According to r2SCAN, Ni2TcU (P4/mmm, #123) has a dNN(Ni–Ni) of 2.67 Å and a minimum uranium–technetium bond distance d_min of 2.67 Å.
According to r2SCAN, Y2Co2AlSn3 (Cm) has a minimum cobalt–aluminum bond distance d_min of 2.51 Å, a minimum cobalt–tin bond distance d_min of 2.57 Å and a minimum yttrium–cobalt bond distance d_min of 2.82 Å.
According to r2SCAN, Al3Pt4Sr2 (Cmce, #64) has a minimum platinum–aluminum bond distance d_min of 2.56 Å and a minimum strontium–platinum bond distance d_min of 3.02 Å.
At the r2SCAN level, SbO2F (Pnna, #52) shows a minimum antimony–oxygen bond distance d_min of 1.94 Å and a minimum antimony–fluorine bond distance d_min of 2.09 Å.
At the r2SCAN+U level, CsCaTiF6 (C2/m) shows a minimum titanium–fluorine bond distance d_min of 1.95 Å, a minimum calcium–fluorine bond distance d_min of 2.22 Å and a minimum cesium–fluorine bond distance d_min of 3.12 Å.
According to r2SCAN+rVV10, AcLaS4 (Cm, #8) has a dNN(S–S) of 2.12 Å, a minimum lanthanum–sulfur bond distance d_min of 2.86 Å and a minimum actinium–sulfur bond distance d_min of 2.93 Å.
At the r2SCAN level, TiCaN2 (Pmmn, #59) shows a minimum titanium–nitrogen bond distance d_min of 1.83 Å and a minimum calcium–nitrogen bond distance d_min of 2.37 Å.
At the r2SCAN level, Zn2Mg3Ca3 (P-62m, #189) shows a minimum magnesium–zinc bond distance d_min of 3.06 Å and a minimum calcium–zinc bond distance d_min of 3.11 Å.